monoclinic SrCaLa₂Pd₄As₄ (C2/m) was studied in PET-OMat-S (machine-learned potential), where its cell volume V equals 550.8 Å³ and its number of formula units Z equals 2.